Computed values

Calculations on HfCuAu2 (Pmmn) with r2SCAN yield an energy above the hull (EAH) of 42 meV per atom, an atomization energy per atom of 4.69 eV per atom, an electronic density of states at the Fermi level N(E$_F$) of 0.40 per eV per atom, a Sommerfeld constant without mass enhancement of 3.72 mJ/(mol K²), a crystal density of 15.76 g/cm³ and a ΔH$_f$ (incl. SOC) of -0.440 eV per atom.
With r2SCAN, we obtain for the La-Pd-Al compound La$_4$PdAl$_{12}$ (Im$\bar{3}$m, cubic) an energy above the hull (EAH) of 79 meV per atom, an atomization energy per atom of 4.19 eV per atom, an electronic density of states at the Fermi level N(E$_F$) of 0.25 per eV per atom, a Sommerfeld constant without mass enhancement of 9.9 mJ/(mol K²) and a crystal density of 4.59 g/cm³.
With r2SCAN, we obtain for the La-Ag-In compound La$_3$Ag$_2$In (P$\bar{3}$m1, trigonal) an energy above the hull (EAH) of 16 meV per atom, an atomization energy per atom of 3.71 eV per atom, an electronic density of states at the Fermi level N(E$_F$) of 0.81 per eV per atom, a Sommerfeld constant without mass enhancement of 11.40 mJ/(mol K²) and a crystal density of 7.13 g/cm³.
With r2SCAN, we obtain for the Mg-Ag-Zn compound MgAg$_3$Zn (C2/c, monoclinic) an energy above the hull (EAH) of 17 meV per atom, an atomization energy per atom of 2.46 eV per atom, an electronic density of states at the Fermi level N(E$_F$) of 0.26 per eV per atom, a Sommerfeld constant without mass enhancement of 3.05 mJ/(mol K²) and a crystal density of 8.20 g/cm³.
With r2SCAN, we obtain for the Mg-Ta-Ru compound MgTa$_5$Ru$_6$ (Immm, orthorhombic) an energy above the hull (EAH) of 39 meV per atom, an atomization energy per atom of 7.03 eV per atom, an electronic density of states at the Fermi level N(E$_F$) of 0.79 per eV per atom, a Sommerfeld constant without mass enhancement of 22.3 mJ/(mol K²), a crystal density of 13.72 g/cm³ and a ΔH$_f$ (incl. SOC) of -0.436 eV per atom.
Calculations on the Mg-Pd-Cu compound Mg$_2$PdCu$_2$ (R$\bar{3}$m, rhombohedral) with r2SCAN yield an energy above the hull (EAH) of 105 meV per atom, an atomization energy per atom of 3.32 eV per atom, an electronic density of states at the Fermi level N(E$_F$) of 0.26 per eV per atom, a Sommerfeld constant without mass enhancement of 3.10 mJ/(mol K²) and a crystal density of 6.38 g/cm³.
Calculations on the Zr-Cu-Ga compound Zr$_2$Cu$_2$Ga (Immm, orthorhombic) with r2SCAN yield an energy above the hull (EAH) of 85 meV per atom, an atomization energy per atom of 4.72 eV per atom, an electronic density of states at the Fermi level N(E$_F$) of 0.75 per eV per atom, a Sommerfeld constant without mass enhancement of 8.85 mJ/(mol K²) and a crystal density of 7.49 g/cm³.
With r2SCAN, we obtain for the Sc-Mg-Pd-Au compound Sc$_3$Mg$_3$PdAu$_2$ (P$\bar{6}$2m, hexagonal) an energy above the hull (EAH) of 17 meV per atom, an atomization energy per atom of 3.76 eV per atom, an electronic density of states at the Fermi level N(E$_F$) of 0.95 per eV per atom, a Sommerfeld constant without mass enhancement of 20.07 mJ/(mol K²), a crystal density of 6.61 g/cm³ and a ΔH$_f$ (incl. SOC) of -0.660 eV per atom.
Calculations on the Sc-Zr-Cu compound ScZrCu$_2$ (Cmcm, orthorhombic) with r2SCAN yield an energy above the hull (EAH) of 35 meV per atom, an atomization energy per atom of 4.56 eV per atom, an electronic density of states at the Fermi level N(E$_F$) of 0.61 per eV per atom, a Sommerfeld constant without mass enhancement of 5.76 mJ/(mol K²) and a crystal density of 6.34 g/cm³.
With r2SCAN, we obtain for the Sr-Mg-Rh-Bi compound Sr$_2$MgRh$_4$Bi$_3$ (P$\bar{4}$m2, tetragonal) an energy above the hull (EAH) of 62 meV per atom, an atomization energy per atom of 3.89 eV per atom, an electronic density of states at the Fermi level N(E$_F$) of 0.61 per eV per atom, a Sommerfeld constant without mass enhancement of 14.4 mJ/(mol K²), a crystal density of 8.95 g/cm³ and a ΔH$_f$ (incl. SOC) of -0.462 eV per atom.
Calculations on Sc$_6$Ge$_2$PS$_3$ (C2/m, monoclinic) with r2SCAN yield an energy above the hull (EAH) of 11 meV per atom, an atomization energy per atom of 5.36 eV per atom, an electronic density of states at the Fermi level N(E$_F$) of 0.20 per eV per atom, a Sommerfeld constant without mass enhancement of 5.8 mJ/(mol K²) and a crystal density of 3.93 g/cm³.
With r2SCAN, we obtain for La$_2$Sc$_3$Ge$_4$ (lanthanum scandium germanide) (P2$_1$/c, monoclinic) an energy above the hull (EAH) of 0.0 meV per atom, an atomization energy per atom of 4.92 eV per atom, an electronic density of states at the Fermi level N(E$_F$) of 0.61 per eV per atom, a Sommerfeld constant without mass enhancement of 12.87 mJ/(mol K²) and a crystal density of 5.65 g/cm³.
With r2SCAN, we obtain for Sc$_2$W$_2$C$_3$ (scandium tungsten carbide) (C2/m, monoclinic) an energy above the hull (EAH) of 57 meV per atom, an atomization energy per atom of 7.14 eV per atom, an electronic density of states at the Fermi level N(E$_F$) of 0.28 per eV per atom, a Sommerfeld constant without mass enhancement of 4.62 mJ/(mol K²), a crystal density of 8.99 g/cm³ and a ΔH$_f$ (incl. SOC) of -0.438 eV per atom.
With r2SCAN, we obtain for the Pd-Cu-Al compound Pd$_4$Cu$_3$Al (I4/mmm, tetragonal) an energy above the hull (EAH) of 0.0 meV per atom, an atomization energy per atom of 4.38 eV per atom, an electronic density of states at the Fermi level N(E$_F$) of 0.24 per eV per atom, a Sommerfeld constant without mass enhancement of 4.48 mJ/(mol K²) and a crystal density of 10.01 g/cm³.
With r2SCAN+rVV10, we obtain for La$_6$GeAs$_2$S$_3$ (C2/m, monoclinic) an energy above the hull (EAH) of 12 meV per atom, an atomization energy per atom of 5.77 eV per atom, an electronic density of states at the Fermi level N(E$_F$) of 0.32 per eV per atom, a Sommerfeld constant without mass enhancement of 9.1 mJ/(mol K²) and a crystal density of 5.77 g/cm³.
Calculations on SrCa$_7$Mn$_5$Ti$_3$O$_{23}$ (P1, triclinic) with r2SCAN+U yield an energy above the hull (EAH) of 40 meV per atom, an electronic density of states at the Fermi level N(E$_F$) of 0.04 per eV per atom, a Sommerfeld constant without mass enhancement of 3.9 mJ/(mol K²) and a crystal density of 4.38 g/cm³.